Calculated properties

Compound, System, Functional, Remark, Result
SrTiO3 glass, "C at an interstitial site, mean over sites", HSE, this method failed its lab check; a learned potential made the glass, effective U for charge state +1 -0.33 eV; effective U for charge state 0 0.36 eV; effective U for charge state -1 0.08 eV
La2Si2O7 glass, "Al at an interstitial site, mean over sites", HSE, this method failed its lab check; a learned potential made the glass, effective U for charge state +2 -0.91 eV
amorphous Nb2O5, "interstitial Ni, mean over sites", HSE, this method failed its lab check; a learned potential made the glass; only 3 of 6 sites gave a value, effective U for charge state +2 2.04 eV
amorphous SiO2, "interstitial Cl, mean over sites", HSE, this method failed its lab check; a learned potential made the glass; HSE06 spreads holes too much in silica, effective U for charge state 0 1.70 eV